Simulation summary

Q: What does r²SCAN give for Y₂Rh₅InB₂ in P4/mbm, No. 127?
A: The mean Y Bader volume is 13.3 Å3, the mean Rh Bader volume is 17.7 Å3, the mean In Bader volume is 16.8 Å3 and the mean B Bader volume is 8.1 Å3.

Task: estimate the r²SCAN result for Er₄Ni₁₃C₄ in Cmmm, No. 65.
Answer: mean Er Bader volume 14.4 Å3, mean Ni Bader volume 12.8 Å3 and mean C Bader volume 9.3 Å3

Q: What does r²SCAN give for Rh₂SiSb in Pmc2₁, No. 26?
A: The mean Rh Bader volume is 17.6 Å3, the mean Si Bader volume is 12.6 Å3 and the mean Sb Bader volume is 18.3 Å3.

Task: estimate the r²SCAN result for Nd4O4Se3 in Amm2.
Answer: mean Nd Bader volume 17.8 Å3, mean O Bader volume 14.4 Å3 and mean Se Bader volume 30.8 Å3

Q: What does r²SCAN+U give for Ba2W3O10 in C2/m?
A: The mean Ba Bader volume is 22.7 Å3, the mean W Bader volume is 9.4 Å3 and the mean O Bader volume is 13.1 Å3.

Task: estimate the r²SCAN+rVV10 result for CsTl2ZnBr5 in I4/mcm.
Answer: mean Cs Bader volume 36.4 Å3, mean Tl Bader volume 30.6 Å3, mean Zn Bader volume 13.5 Å3 and mean Br Bader volume 36.6 Å3

Task: estimate the r²SCAN+rVV10 result for LiCuPaTe3 in Cmcm.
Answer: mean Li Bader volume 4.6 Å3, mean Cu Bader volume 15.7 Å3, mean Pa Bader volume 22.5 Å3 and mean Te Bader volume 41.5 Å3

Task: estimate the r²SCAN+rVV10 result for Ba₂ZnBi₆ in C2/m, No. 12.
Answer: mean Ba Bader volume 28.6 Å3, mean Zn Bader volume 18.9 Å3 and mean Bi Bader volume 36.0 Å3

Q: What does r²SCAN give for Ba₂Mg₁₂Ga₇ in P3̄, No. 147?
A: The mean Ba Bader volume is 28.9 Å3, the mean Mg Bader volume is 8.8 Å3 and the mean Ga Bader volume is 46.6 Å3.

Q: What does r²SCAN+U+rVV10 give for Cs₂InTiI₆ in C2/m, No. 12?
A: The mean Cs Bader volume is 43.0 Å3, the mean In Bader volume is 27.7 Å3, the mean Ti Bader volume is 11.8 Å3 and the mean I Bader volume is 51.6 Å3.

Task: estimate the r²SCAN result for ordered Ca₃In₀.₅Ga₀.₅ in I4/mmm, No. 139.
Answer: mean Ca Bader volume 28.9 Å3, mean In Bader volume 54.4 Å3 and mean Ga Bader volume 49.1 Å3

Q: What does r²SCAN give for RbNbV₂O₈ in Pnma, No. 62?
A: The mean Rb Bader volume is 27.2 Å3, the mean Nb Bader volume is 8.9 Å3, the mean V Bader volume is 7.7 Å3 and the mean O Bader volume is 17.0 Å3.

Task: estimate the r²SCAN+rVV10 result for C₆H₈F₁₂N₄Ta₂ in P2₁/c, No. 14.
Answer: mean Ta Bader volume 8.6 Å3, mean C Bader volume 10.0 Å3, mean N Bader volume 11.9 Å3, mean H Bader volume 3.6 Å3 and mean F Bader volume 16.3 Å3

Task: estimate the r²SCAN result for Y₃Rh₉In₃Si₂ in P6̄2m, No. 189.
Answer: mean Y Bader volume 14.1 Å3, mean Rh Bader volume 19.5 Å3, mean In Bader volume 16.2 Å3 and mean Si Bader volume 10.6 Å3

Task: estimate the r²SCAN+rVV10 result for C₁₁H₁₁FN₂O in P2₁, No. 4.
Answer: mean C Bader volume 9.5 Å3, mean H Bader volume 6.0 Å3, mean O Bader volume 16.4 Å3, mean N Bader volume 13.2 Å3 and mean F Bader volume 16.4 Å3

Task: estimate the r²SCAN result for FeNi3Cu4 in C2/m.
Answer: mean Fe Bader volume 10.6 Å3, mean Ni Bader volume 11.3 Å3 and mean Cu Bader volume 11.2 Å3